Hg₃S₂Se (No. 9)
functional: revPBE
cell volume V (Z = 4): 700.0 Å³

ScZrCo4 (F-43m)
functional: r2SCAN meta-GGA
volume of the conventional unit cell: 329.5 Å³
number of atoms in the cell: 24